According to WC, ZrTi2Pt3GeSi2 (Cm) (remark: doubtful: it includes the strain energy of another functional's geometry) has a mixing energy relative to Ti3Pt3GeSi2 and Zr3Pt3GeSi2 in the Imm2 structure of 10.32 meV/atom.